Calculated properties

Cs2Mo3O9(SeO3) in P6_3
functional: r2SCAN
G: 20.8 GPa
E-modulus: 54.0 GPa
Poisson ratio: 0.30
density: 4.69 g cm⁻³
bulk modulus: 35.9 GPa
universal anisotropy index A^U: 2.0

Ce3NpO8 in R-3m
functional: PBEsol
G: 83 GPa
E-modulus: 219 GPa

VCu in P21/m
functional: r2SCAN
G: 55 GPa

Lu2Ge2O7 in C2/m
functional: r2SCAN
G: 55.7 GPa
E-modulus: 148 GPa
Poisson ratio: 0.33
density: 6.76 g cm⁻³
bulk modulus: 139 GPa
universal anisotropy index A^U: 0.96

Ti3TaIn2N2 in P3m1
functional: r2SCAN
G: 98 GPa
E-modulus: 245 GPa

Hf2AsPS2 in Imm2
functional: r2SCAN
G: 80.0 GPa
E-modulus: 196 GPa
Poisson ratio: 0.23
density: 7.98 g cm⁻³
bulk modulus: 118 GPa
universal anisotropy index A^U: 0.39

Sr2FeIr in R3m
functional: r2SCAN+rVV10
G: 12.5 GPa
E-modulus: 33.0 GPa
Poisson ratio: 0.32
density: 5.63 g cm⁻³
bulk modulus: 25.9 GPa
universal anisotropy index A^U: 5.1

TiNb2B2 in P4/mbm
functional: r2SCAN
G: 159 GPa
E-modulus: 387 GPa
Poisson ratio: 0.22
density: 6.90 g cm⁻³
bulk modulus: 228 GPa
universal anisotropy index A^U: 0.07

YRhF6 in R-3
functional: r2SCAN
G: 19.9 GPa
E-modulus: 43.2 GPa
Poisson ratio: 0.09
density: 4.33 g cm⁻³
bulk modulus: 13.0 GPa
universal anisotropy index A^U: 5.5

Y5Bi4As in I4/mmm
functional: r2SCAN+rVV10
G: 39.7 GPa
E-modulus: 98.4 GPa
Poisson ratio: 0.24
density: 7.55 g cm⁻³
bulk modulus: 63.2 GPa
universal anisotropy index A^U: 1.0

La2FeC4 in Ibam
functional: r2SCAN
G: 44.7 GPa
E-modulus: 117 GPa
Poisson ratio: 0.31
density: 5.93 g cm⁻³
bulk modulus: 104 GPa
universal anisotropy index A^U: 0.55

Ti2TcFe in Fm-3m
functional: r2SCAN
G: 79 GPa
E-modulus: 206 GPa